Simulation summary

Task: estimate the PBEsol result for SrLaZn2Si2 [Pmma, no. 51].
Answer: cell volume 267.7 Å³ and number of atoms in the cell 12

Task: estimate the r²SCAN-L result for HfNb3P4 [Pm-3m, no. 221].
Answer: volume of the conventional unit cell (Z = 1) 133.9 Å³

Task: estimate the r²SCAN result for Sc4Co3Ru [P4/mmm, no. 123].
Answer: cell volume (Z = 1) 126.1 Å³

Task: estimate the r²SCAN result for Mg2CdS3 [Cmc21].
Answer: conventional cell volume 562.6 Å³ and number of formula units Z 4

Task: estimate the HSE06+D3 result for CuHgInTe3 [C2221, no. 20].
Answer: cell volume 729.8 Å³ and number of formula units Z 4

Q: What does r²SCAN+rVV10 give for KSnCl3 (potassium trichlorostannate) [Pna21, no. 33]?
A: The conventional cell volume is 613.8 Å³, the number of formula units Z is 4 and the volume per atom is 30.69 Å³.

Task: estimate the r²SCAN result for Ni8SiP2 [P-3, no. 147].
Answer: unit cell volume 351.1 Å³ and number of formula units Z 3

Task: estimate the r²SCAN+rVV10 result for Cs5NpO5 [C2/m, no. 12].
Answer: volume of the unit cell (Z = 2) 661.8 Å³ and volume per atom 30.08 Å³

Q: What does r²SCAN give for Ge4STe3 [C2/m]?
A: The unit cell volume is 396.8 Å³, the number of atoms in the cell is 16 and the volume per atom is 24.80 Å³.

Q: What does r²SCAN give for ThOs2Ge2 [P4/nmm, no. 129]?
A: The unit-cell volume is 184.5 Å³ and the number of formula units Z is 2.

Task: estimate the PBEsol result for Al7P2As4Sb [R3m, no. 160].
Answer: unit cell volume (hexagonal axes) 964.2 Å³, number of atoms in the cell 42 and volume per atom 22.96 Å³

Q: What does r²SCAN give for Ag5In2 [P-1, no. 2]?
A: The unit cell volume (Z = 1) is 130.9 Å³.

Task: estimate the PBEsol result for GdY3Cu2O8 [Amm2, no. 38].
Answer: cell volume (Z = 2) 340.9 Å³

Q: What does PBE give for NdNi2Si [P63/mmc, no. 194]?
A: The volume of the unit cell is 374.2 Å³ and the number of formula units Z is 6.

Task: estimate the MACE-MPA-0 (machine-learned potential) result for KIn2CP [P4mm, no. 99].
Answer: conventional cell volume 134.9 Å³, number of formula units Z 1 and volume per atom 26.99 Å³

Task: estimate the r²SCAN result for Cu16InB15S32 [P-4, no. 81].
Answer: conventional cell volume (Z = 1) 926.1 Å³

Q: What does PBEsol give for Rb2KAsF6 [Fm-3m, no. 225]?
A: The conventional cell volume (40 atoms) is 745.8 Å³.

Task: estimate the r²SCAN result for KTh2(PO4)3 (potassium thorium phosphate) [P213, no. 198].
Answer: cell volume 1310 Å³ and number of atoms in the cell 72

Task: estimate the r²SCAN result for CaScO2Cl [C2/m, no. 12].
Answer: volume of the conventional unit cell 346.4 Å³, number of atoms in the cell 20 and volume per atom 17.32 Å³

Q: What does HISS give for Os4Al3Si [P4/mmm]?
A: The unit cell volume (8 atoms) is 103.7 Å³.

Q: What does r²SCAN give for Mg2Zn3CdSe4Te2 [P1, no. 1]?
A: The cell volume V is 322.6 Å³, the number of atoms in the cell is 12 and the volume per atom is 26.88 Å³.

Q: What does r²SCAN+rVV10 give for Li2TeI6 [P-31m, no. 162]?
A: The unit cell volume is 314.6 Å³ and the number of atoms in the cell is 9.

Task: estimate the PET-MAD-S 1.6 (machine-learned potential) result for TaTiNbMo3 [P2/m, no. 10].
Answer: cell volume (Z = 2) 199.2 Å³ and volume per atom 16.60 Å³

Q: What does rVV10 give for BClBrI [P21/m, no. 11]?
A: The cell volume V is 249.6 Å³ and the number of formula units Z is 2.